When CaLaAg4 [Imm2] is calculated with DFT (r2SCAN), the magnitude of the La quadrupole coupling constant is 16.9 MHz and the highest nuclear quadrupole resonance frequency of lanthanum is 3.58 MHz.